{"compound": "ZnS/GaP0.75As0.25 heterostructure, (110) orientation, at the in-plane lattice constant of Hg0.0625Zn0.9375S", "method": "HSE06+SOC", "remark": "this method failed a lab check: barrier for electrons", "conduction band offset ΔE_c (positive if lower in the first layer) [eV]": -0.150}